Ru5MnSi4 (space group P4/mmm); r²SCAN (remark: not the ground state); unit cell volume (10 atoms) 126.2 Å³
GeHfO3 (space group R3m); r²SCAN; unit cell volume (hexagonal axes, 15 atoms) 208.7 Å³
angelellite (Fe4As2O11); PBEsol (remark: not the ground state); cell volume V 187.5 Å³; number of atoms in the cell 17
Sc4SiGe3O14 (space group R-3m); PBEsol; conventional cell volume (hexagonal axes) 650.1 Å³; number of atoms in the cell 66
ZrSn2SSe5 (space group P3m1); rev-vdW-DF2; unit cell volume 234.1 Å³; number of atoms in the cell 9
Co2Ag2Cu3 (space group Cm); PBEsol; conventional cell volume 177.7 Å³; number of atoms in the cell 14
Co8Ir15Zn9 (space group P3m1); r²SCAN; unit-cell volume (Z = 1) 426.9 Å³
RuNi2Cu (space group R3m); r²SCAN; unit cell volume (hexagonal axes, Z = 3) 140.8 Å³
Pt7Ta (space group Fm-3m); r²SCAN; unit cell volume (Z = 4) 496.9 Å³
double perovskite NbAlSr2O6; LDA; conventional cell volume 454.7 Å³; number of atoms in the cell 40
PbSnBa2O6 (space group I4/m); optB88-vdW; conventional cell volume (Z = 2) 316.5 Å³
MnPtO4 (space group P-1); vdW-DF-cx; conventional cell volume 65.92 Å³; number of formula units Z 1
RbZn4P3 (space group R-3m); MACE-MPA-0 (machine-learned potential); unit cell volume (hexagonal axes, Z = 3) 512.7 Å³; volume per atom 21.36 Å³
GaIn2PAs2 (space group P3m1); PBE; volume of the conventional unit cell (Z = 1) 159.9 Å³; volume per atom 26.65 Å³
Rb3O2F2 (space group Immm); r²SCAN; volume of the conventional unit cell (Z = 2) 304.5 Å³
ZnAg2Cl4 (space group Aem2); SevenNet-0 (machine-learned potential); volume of the conventional unit cell (28 atoms) 788.9 Å³
cubic CdSe (space group F-43m); PBE; cell volume V (8 atoms) 238.1 Å³; volume per atom 29.76 Å³
Sn2CuCo5 (space group Pmm2); PBE; unit cell volume (8 atoms) 106.3 Å³
AlGa3Se2S2Te2 (space group P1); PBEsol; cell volume 265.3 Å³; number of atoms in the cell 10; volume per atom 26.53 Å³
RuNi6La12 (space group Im-3); r²SCAN; cell volume V (Z = 2) 993.7 Å³; volume per atom 26.15 Å³
VMnLiO4 (space group Cmcm); PBE+U; unit cell volume (Z = 4) 331.2 Å³
Hg2Pb2SeTe3 (space group Pmm2); r²SCAN; cell volume V 243.5 Å³; number of formula units Z 1
Ca12N (space group P-3m1); PBEsol; unit cell volume 465.1 Å³; number of atoms in the cell 13
Rh4Zr4Sb3As (space group P-43m); GAM; conventional cell volume 247.5 Å³; number of formula units Z 1; volume per atom 20.62 Å³
GeSn2ZnO4 (space group P4/nmm); r²SCAN+rVV10; unit cell volume 239.2 Å³; number of atoms in the cell 16; volume per atom 14.95 Å³
C13H16N2O2 (space group Cc); r²SCAN+rVV10; volume of the conventional unit cell (132 atoms) 1140 Å³; volume per atom 8.640 Å³
Sc4Ir2Mg (space group R-3m); PET-OMAD-S (machine-learned potential); unit-cell volume (hexagonal axes, Z = 3) 403.2 Å³
GaCo5V2B2 (space group P4/mbm); r²SCAN; volume of the unit cell (20 atoms) 201.8 Å³
HfZrN2 (space group P4mm); PBEsol; unit-cell volume (12 atoms) 138.8 Å³; volume per atom 11.56 Å³
LiGeSbSe3 (space group P3m1); r²SCAN+rVV10; volume of the unit cell (Z = 1) 137.0 Å³
RuYH6 (space group C2/m); PBEsol; cell volume V 121.4 Å³; number of formula units Z 2
cubic perovskite BiAlO3; PET-OMat-S+D3(BJ) (machine-learned potential); conventional cell volume 53.22 Å³; number of formula units Z 1